DFT results

Formula, Space group, System, Functional, Remark, Result, lab value
tetragonal HfAuIn₂, "P4/mmm, #123", -, r²SCAN, -, N_5d(EF) of Hf in states/(eV·Hf atom) 0.91; N_5d(EF) of Au in states/(eV·Au atom) 0.12; N_5s(EF) of In in states/(eV·In atom) 0.024; N_5p(EF) of In in states/(eV·In atom) 0.16, -
monoclinic Sr₃GeI₂, "C2/m, #12", -, "the study of doping limits (r²SCAN, against HSE06's band edges)", -, p-type pinning level E_pin − E_VBM -0.06 eV; n-type doping limit (E_CBM − EF) -0.37 eV, -
triclinic LiCaP₃O₉, "P1̄, #2", -, r²SCAN, -, frequency of the strongest IR mode 886 1/cm; maximum IR mode intensity 1334 km/mol; ΣI_IR 9563 km/mol; highest infrared-active longitudinal optical mode frequency 1331 1/cm, -
Ag2CuInS4, I-4, -, r²SCAN, -, E_form -0.3 eV atom⁻¹, -
tetragonal Mg₅SeS₄, "I4/mmm, #139", substitutional N on the Se site, r²SCAN with HSE06 band edges, further charges may be stable, zero-phonon transition energy for electron capture by the q = 0 defect 2.85 eV; Franck–Condon relaxation energy on electron trapping by the 0 charge state 0.53 eV; mean energy of the phonons coupled to electron capture by a center of charge 0 38 meV; lower bound to the Huang-Rhys S factor for electron capture at a centre in charge state 0 13.8; classical barrier height Eb for radiationless electron capture at defect charge 0 2.56 eV; luminescence band maximum for radiative capture of an electron by the defect with charge 0 2.33 eV, -
BaMgAsCl, P4/nmm, -, vdW-DF-cx, -, harmonic mean of the directional hole effective masses 1.731 m0, -
(100)-oriented alpha-Sn surface, -, Sn termination above Sn, r²SCAN, -, E_surf 0.6 J m⁻², "Sn (phase not stated): mean surface energy 0.685 J/m² (at high temperature, zero creep)"
K₂O (111)/Ge (111) interface, -, -, r²SCAN+rVV10 with HSE06 band edges, -, valence band step from the substrate to the film -0.769 eV; conduction band step from the substrate to the film 1.78 eV, -
tetragonal La₂Mn₃IrSi₄, "P4̄m2, #115", -, r²SCAN+DMFT at 600 K with a fixed double counting, -, magnetic-ion share of the DMFT DOS at the gap edge where that share is smaller (0 if gapless or if a wide band sets the gap) 0.00 %; DMFT lasting moment m averaged over the Mn sites 2.48 μ_B, -
monoclinic AcCoAsO₆, "C2, #5", -, r²SCAN+U shifted to the HSE06 gap, -, lowest photon energy with direct absorption coefficient α_dir ≥ 1 μm⁻¹ 3.07 eV; calculated E_onset − Eg 0.04 eV; lowest photon energy with direct absorption coefficient α_dir ≥ 10 μm⁻¹ 3.56 eV; absorption coefficient at 589 nm from direct transitions 0.00 per μm; ideal solar cell efficiency for a 0.5 μm thick absorber with direct absorption only 3.7 %, -
K2NiF4-type Sr₂VO₄, -, +2.4% biaxial strain in the (100) plane, r²SCAN, -, net spin moment 0.1 μ_B/atom, -
HgI₂ (001) covered by TaC (100), -, -, r²SCAN+rVV10 with HSE06 band edges, this method failed a lab check: a barrier's change between two metals on one substrate, barrier height ΦBn 0.155 eV; barrier height ΦBp 1.61 eV, -
triclinic C₁₂H₁₂Cl₄AuN₂, "P1̄, #2", at 2 GPa, r²SCAN, -, density of states within about 0.4 eV of the Fermi energy 0.103 states/eV per atom, -
NaInSe₂ (101̄4) grown on Cu₃TaSe₄ (100), -, -, r²SCAN+rVV10, -, shortest interatomic distance across the interface 2.50 Å, -
orthorhombic ZrFe₆Ga₆, "Immm, #71", -, r²SCAN, -, misfit strain for the best simple lattice match to Si(111) 21.3 %, -
orthorhombic NiCu₆Zn₅, "Immm, #71", -, r²SCAN, -, lightness in the CIE L*a*b* color space 89; a* 0.00; yellowness (b*) 18; colour coordinate C* (CIELAB) 18, -
orthorhombic NbWPd₆, "Pmm2, #25", -, r²SCAN, -, average QTAIM charge of Nb 1.52 e; average QTAIM charge of W 1.10 e; average QTAIM charge of Pd -0.44 e, -
tetragonal BeGeN₂, "I4̄2d, #122", holes in the valence band, r²SCAN + SOC, -, "S (300 K, doping 1e+18 cm⁻³) 613 μV/K; S (300 K, doping 1e+19 cm⁻³) 416 μV/K; S (300 K, doping 1e+20 cm⁻³) 230 μV/K; S (300 K, doping 1e+21 cm⁻³) 86 μV/K", -
monoclinic CuMgInTe₃, "Cc, #9", -, HSE, -, calculated smallest direct gap 1.43 eV; bandgap calculated with spin–orbit coupling (SOC) 1.23 eV; calculated density 5.12 g/cc; E_hull (compound itself excluded from the hull) 21 meV atom⁻¹, -
tetragonal CrNiRh₂, "I4/mmm, #139", -, r²SCAN, -, magnitude of e²qQ/h at the Ni site 6.91 MHz; highest zero-field quadrupole resonance frequency of the Ni nuclei 3.60 MHz; Vzz at the Rh nucleus 1.57 ×10²¹ V/m²; asymmetry parameter η of the Rh EFG tensor 0.22, -
Ca3Cu3Zn, C2/m, -, r²SCAN, -, average Bader volume of Ca 15.8 Å3; average Bader volume of Cu 28.0 Å3; average Bader volume of Zn 21.7 Å3, -
monoclinic Zn₂Mn₃O₈, "C2/m, #12", -, r²SCAN+U and HSE06, -, highest infrared-active longitudinal optical mode frequency 749 1/cm, -
cubic C, "Fd3̄m, #227", Mg–C defect pair (Mg_C–Cᵢ), HSE, -, E_bind (energy cost of separating the pair) for Mg_C′ + Cᵢ× -> (Mg_C–Cᵢ)′ 4.24 eV; E_bind (energy cost of separating the pair) for Mg_C′′ + Cᵢ× -> (Mg_C–Cᵢ)′′ 2.69 eV, -
tetragonal HfZr₄Au, "P4/mmm, #123", -, SOGGA, -, density of states within about 0.4 eV of the Fermi energy 1.065 states/eV per atom, -